## tetragonal Fe<sub>3</sub>Pd<sub>12</sub>Al (P4/mmm)
DFT-r2SCAN results
nearest-neighbour bond length d(Fe–Pd): 2.71 Å
Pd–Pd nearest-neighbor distance: 2.72 Å
nearest-neighbour bond length d(Pd–Al): 2.73 Å

## BiU3O4 (P4/mmm)
r2SCAN+U results
nearest-neighbour bond length d(U–O): 2.33 Å
nearest-neighbour bond length d(Bi–U): 3.49 Å

## monoclinic ordered Mg<sub>0.5</sub>Hg<sub>0.5</sub>SO<sub>4</sub> (C2/m)
DFT-r2SCAN results
nearest-neighbour bond length d(S–O): 1.45 Å
nearest-neighbour bond length d(Mg–O): 2.01 Å
nearest-neighbour bond length d(Hg–O): 2.10 Å

## rhombohedral Tb<sub>4</sub>HfAl<sub>15</sub> (R-3m)
DFT-r2SCAN results
Al–Al nearest-neighbor distance: 2.75 Å
nearest-neighbour bond length d(Tb–Al): 2.94 Å
nearest-neighbour bond length d(Hf–Al): 2.97 Å